Calculated properties

crystal & space group & theory & remark & result & experiment \\
\hline
NaPuWO4(SO4) & I-4, tetragonal & DFT (r2SCAN) & - & energy above hull 17 meV/atom; cohesive energy 5.55 eV/atom; density 6.59 g/cm³; formation energy with spin-orbit coupling -2.365 eV/atom & - \\
LiTl2NpSe4 & P2/m & r2SCAN+rVV10 & - & energy above hull 75 meV/atom; cohesive energy 3.76 eV/atom; density 7.52 g/cm³; formation energy with spin-orbit coupling -0.978 eV/atom & - \\
monoclinic Cu2SiS3 & Cc & DFT (r2SCAN) & - & energy above hull 22 meV/atom; cohesive energy 4.09 eV/atom; density 3.99 g/cm³ & density 3.63 g/cm³ (low-temperature) \\
Ra2HgO2Br2 & C2/m, monoclinic & r2SCAN+rVV10 & - & energy above hull 0.0 meV/atom; cohesive energy 3.97 eV/atom; density 7.24 g/cm³; formation energy with spin-orbit coupling -2.147 eV/atom & - \\
BaTm2Se4 & Pnma, orthorhombic & r2SCAN+rVV10 & 4f levels left out & energy above hull 0.0 meV/atom; density 6.77 g/cm³ & - \\
PbCuF4 & I4/mcm, tetragonal & DFT (r2SCAN) & - & energy above hull 2 meV/atom; cohesive energy 3.91 eV/atom; density 6.53 g/cm³; formation energy with spin-orbit coupling -2.141 eV/atom & - \\
Cs3RbRe2O8 & C2/m, monoclinic & DFT (r2SCAN) & - & energy above hull 30 meV/atom; cohesive energy 4.83 eV/atom; density 5.16 g/cm³; formation energy with spin-orbit coupling -1.918 eV/atom & - \\
C9H10O4 & P1, triclinic & r2SCAN+rVV10 & - & energy above hull 188 meV/atom; cohesive energy 4.92 eV/atom; density 1.54 g/cm³ & - \\